DFT results

## Li25Zr12CN23 (Cm)
DFT (r2SCAN) results
total magnetic moment: 0.00 μB per formula unit